Sc$_6$WSi$_7$ (C2), middle one of the dopant pairs by r2SCAN => a-axis lattice constant 13.73 Å, unit cell dimension b 9.727 Å, cell parameter along the c axis 8.569 Å, minimum W–W separation 4.144 Å
NbRuCoAl9 (R3) by PBEsol+DMFT => max. long-lived d moment (PM state) 0.755 Bohr magnetons, largest instantaneous d-shell magnetic moment 1.752 Bohr magnetons, effective mass enhancement 1.798